First-principles data

According to LDA, MgTiAu$_{2}$Si$_{2}$ (space group No. 187) (in the MgScAu$_{2}$Si$_{2}$ lattice) has a density of states within about 0.2 eV of the Fermi level of 0.499 states/eV per atom, a spin polarisation near the Fermi level of 8.08 % and a largest spin moment on one atom of 0.105 μB.
At the r2SCAN+U level, HfV$_{2}$O$_{6}$ (space group No. 12) shows an elastic constant (C46) of 23.1 GPa.
According to r2SCAN, FeNiP (space group I-4m2) has a resistivity times mean free path along worst axis of 48.1 ×10⁻¹⁶ Ω m².
According to r2SCAN, LaPdAgAl2 (space group P4/nmm) has a width of hyperbolic range of 0.00 eV and a mean interband ε2 from 800 to 2500 nm of 35.